Q: What does hybrid DFT (HSE06) give for BeZnSnSiAs4 [I-4]?
A: The atomic volume is 22.0 Å^3/atom.

Q: What does PET-OMat-S (machine-learned potential) give for HfPd6Ag [Amm2]?
A: The atomic volume is 16.1 Å^3/atom.

Task: estimate the DFT (r2SCAN) result for Mg6Rh5In [Immm].
Answer: atomic volume 15.5 Å^3/atom

Task: estimate the DFT (PBEsol) result for ErNiGa5 [P4/mmm].
Answer: atomic volume 16.5 Å^3/atom

Q: What does DFT (r2SCAN) give for Sc2Os3Al [P63/mmc]?
A: The atomic volume is 16.5 Å^3/atom.

Q: What does DFT (r2SCAN) give for Sr2InAlO5 [Ima2]?
A: The atomic volume is 14.2 Å^3/atom.

Task: estimate the r2SCAN+U result for SrCo2F6 [P-31m].
Answer: atomic volume 14.3 Å^3/atom

Q: What does DFT (PBEsol) give for BaCa3S4 [Cmmm]?
A: The atomic volume is 24.7 Å^3/atom.